| formula | space group | method | result |
|---|---|---|---|
| NASICON-type AgHf2(PO4)3 | - | r²SCAN | mean Bader charge (Ag) 0.77 e; mean Bader charge (Hf) 2.86 e; mean Bader charge (P) 3.92 e; mean Bader charge (O) -1.52 e |
| Hf2V3Rh | R-3m | r²SCAN | mean Bader charge (Hf) 1.20 e; mean Bader charge (V) -0.04 e; mean Bader charge (Rh) -2.30 e |
| CoFeS4 | P2_1/c | r²SCAN | mean Bader charge (Co) 0.73 e; mean Bader charge (Fe) 0.81 e; mean Bader charge (S) -0.39 e |
| CaMg9Pd3 | C2/m | r²SCAN | mean Bader charge (Ca) 1.33 e; mean Bader charge (Mg) 1.14 e; mean Bader charge (Pd) -3.88 e |
| TiPd4Pt | Cmmm | r²SCAN | mean Bader charge (Ti) 1.65 e; mean Bader charge (Pd) -0.24 e; mean Bader charge (Pt) -0.69 e |
| C7H4FO5PZn2 | P2_1/c | r2SCAN+rVV10 | mean Bader charge (Zn) 1.44 e; mean Bader charge (H) 0.08 e; mean Bader charge (C) 0.13 e; mean Bader charge (P) 3.69 e; mean Bader charge (O) -1.40 e; mean Bader charge (F) -0.78 e |
| Ni5SbSe2 | I4/mmm | r2SCAN+rVV10 | mean Bader charge (Ni) 0.07 e; mean Bader charge (Sb) 0.34 e; mean Bader charge (Se) -0.35 e |
| MgNiP2O7 | P-1 | r2SCAN+U | mean Bader charge (Mg) 1.79 e; mean Bader charge (Ni) 1.43 e; mean Bader charge (P) 3.90 e; mean Bader charge (O) -1.57 e |
| PdAu6Al | Amm2 | r²SCAN | mean Bader charge (Pd) -0.35 e; mean Bader charge (Au) -0.25 e; mean Bader charge (Al) 1.86 e |
| Ca2Bi10O17 | Cm | r2SCAN+rVV10 | mean Bader charge (Ca) 1.63 e; mean Bader charge (Bi) 1.82 e; mean Bader charge (O) -1.26 e |
| Zr6PdN | P-1 | r²SCAN | mean Bader charge (Zr) 0.67 e; mean Bader charge (Pd) -2.09 e; mean Bader charge (N) -1.96 e |
| V6IrGa | Pm-3 | r²SCAN | mean Bader charge (V) 0.60 e; mean Bader charge (Ir) -2.45 e; mean Bader charge (Ga) -1.15 e |
| PdPt2Ag6 | C2/m | r²SCAN | mean Bader charge (Pd) -0.20 e; mean Bader charge (Pt) -0.31 e; mean Bader charge (Ag) 0.14 e |
| VRh2Ir | Cmcm | r²SCAN | mean Bader charge (V) 1.33 e; mean Bader charge (Rh) -0.33 e; mean Bader charge (Ir) -0.66 e |
| Fr2NaYF6 | Fm-3m | r²SCAN | mean Bader charge (Fr) 0.93 e; mean Bader charge (Na) 0.91 e; mean Bader charge (Y) 2.35 e; mean Bader charge (F) -0.85 e |
| LaRu2Zn3 | P6/mmm | r²SCAN | mean Bader charge (La) 1.38 e; mean Bader charge (Ru) -0.66 e; mean Bader charge (Zn) -0.02 e |